Calculated properties

compound; symmetry; theory; result
V3Ta2; Fmmm; r²SCAN+SOC; volume of the unit cell (Z = 4) 305.1 Å³
VRuO4; Cmmm; BLYP; "volume of the unit cell 127.7 Å³; number of formula units Z 2"
Pt2Sc3; P-3m1; PET-OMat-S (machine-learned potential); "volume of the unit cell (5 atoms) 103.1 Å³; volume per atom 20.61 Å³"
TlTi3Zr3Hf; P3m1; r2SCAN; "volume of the unit cell 332.3 Å³; number of atoms in the cell 16"
La2Ge2VN5; Amm2; r2SCAN; volume of the unit cell (20 atoms) 303.4 Å³
Cd4Mg2Se3Te3; P3m1; PBEsol; "volume of the unit cell 365.4 Å³; number of formula units Z 1"
C5H7Br3N2; P21/c; r²SCAN+rVV10; "volume of the unit cell 859.5 Å³; number of formula units Z 4"
Cr2B; Fddd; PBEsol; volume of the unit cell (48 atoms) 438.2 Å³
GaZn3Rh3; Cmmm; r2SCAN; volume of the unit cell (Z = 4) 408.2 Å³
orthorhombic Ag2SO4; Fddd; LDA; volume of the unit cell (56 atoms) 717.4 Å³
VAlNa4O6; F222; SevenNet-l3i5 (machine-learned potential); "volume of the unit cell 1025 Å³; number of atoms in the cell 96"
WTeO6; Pmm2; PBEsol; "volume of the unit cell 109.5 Å³; number of formula units Z 1"
Sn2CuAg; P-3m1; r2SCAN; "volume of the unit cell 83.55 Å³; number of atoms in the cell 4"
MnCd3S2Se2; C2/m; PET-OMat-S (machine-learned potential); volume of the unit cell (16 atoms) 342.4 Å³
Co3Ni; Pm-3m; r2SCAN; volume of the unit cell (4 atoms) 42.76 Å³
CoFe2B2; P4/mbm; r2SCAN; "volume of the unit cell 86.50 Å³; number of atoms in the cell 10"